r2SCAN gives Al$_{3}$Ta$_{3}$Ti (space group P-6m2, #187) a volume of 16.5 Å³/atom. r2SCAN predicts that the (310) surface of CaCu3Pt4O12 (space group Im-3) (remark: may be polar) has a surface energy of 1.52 J/m2. Eliashberg theory (on r2SCAN's linear response, with PBEsol's spin-orbit correction) predicts that YAu2Zn3 (space group P6/mmm) has a Sommerfeld coefficient γ in r2SCAN, with any correction for spin-orbit coupling of 11.46 mJ/(mol K²), a superconducting temperature by anisotropic Eliashberg theory in r2SCAN, with any correction for spin-orbit coupling of 4.4 K, an electron-phonon coupling λ of 0.86, a superconducting temperature by isotropic Eliashberg theory of 3.8 K, a spread of the superconducting gap over the Fermi surface in r2SCAN, with any correction for spin-orbit coupling of 82 % and a London penetration depth without defects in r2SCAN, with any correction for spin-orbit coupling of 60 nm. r2SCAN with hybrid band edges gives a film of a-Zr$_{0.9}$P$_{0.1}$O$_{2.05}$ on 4H-SiC (remark: a learned potential made the glass) a hole barrier of 2.207 eV.